| formula | space group | system | functional | result |
|---|---|---|---|---|
| Zr6C5 | P3112, no. 151 | - | DFT (r2SCAN) | energy above the ground-state hull 0.0 meV/atom; cohesive energy E_c 7.54 eV per atom; DOS at the Fermi level 0.25 per eV per atom; bare Sommerfeld coefficient 6.4 mJ/(mol K²); theoretical density 6.39 g cm⁻³ |
| Ba2Ag4In3Sn | P-4m2, no. 115 | - | DFT (r2SCAN) | energy above the ground-state hull 48 meV/atom; cohesive energy E_c 2.96 eV per atom; DOS at the Fermi level 0.54 per eV per atom; bare Sommerfeld coefficient 12.8 mJ/(mol K²); theoretical density 7.19 g cm⁻³; DFT+SOC formation energy -0.364 eV per atom |
| Pd14InBi | P4/mmm, no. 123 | - | DFT (r2SCAN) | energy above the ground-state hull 18 meV/atom; cohesive energy E_c 4.07 eV per atom; DOS at the Fermi level 0.97 per eV per atom; bare Sommerfeld coefficient 36.8 mJ/(mol K²); theoretical density 11.98 g cm⁻³; DFT+SOC formation energy -0.172 eV per atom |
| TiPt2Al4(10-11) surface | R-3m, no. 166 | 10.9 Å film | PBEsol+DMFT | electronic specific-heat coefficient γ 15.274 mJ/(mol K²) |
| NdBO3 | P-1, no. 2 | - | DFT (r2SCAN) | constant-volume heat capacity at 50 K 14.0 J/(mol K); constant-volume heat capacity at 100 K 37.0 J/(mol K); constant-volume heat capacity at 200 K 66.0 J/(mol K); constant-volume heat capacity at 298 K 82.5 J/(mol K); constant-volume heat capacity at 600 K 107.0 J/(mol K); constant-volume heat capacity at 1000 K 117.0 J/(mol K) |
| Ba6Ir2Au | P-31m, no. 162 | - | DFT (r2SCAN) | energy above the ground-state hull 29 meV/atom; cohesive energy E_c 3.66 eV per atom; DOS at the Fermi level 0.56 per eV per atom; bare Sommerfeld coefficient 11.97 mJ/(mol K²); theoretical density 5.93 g cm⁻³; DFT+SOC formation energy -0.298 eV per atom |
| BaHfN2 | P4/nmm, no. 129 | - | DFT (r2SCAN) | phonon entropy S_ph(50 K) 12.8 J/(mol K); phonon entropy S_ph(100 K) 37.2 J/(mol K); phonon entropy S_ph(200 K) 77.6 J/(mol K); phonon entropy S_ph(298 K) 108.4 J/(mol K); phonon entropy S_ph(600 K) 170.8 J/(mol K); phonon entropy S_ph(1000 K) 220.0 J/(mol K) |
| Zr5In6 | Immm | - | DFT (r2SCAN) | energy above the ground-state hull 101 meV/atom; cohesive energy E_c 4.22 eV per atom; DOS at the Fermi level 0.53 per eV per atom; bare Sommerfeld coefficient 13.6 mJ/(mol K²); theoretical density 7.59 g cm⁻³ |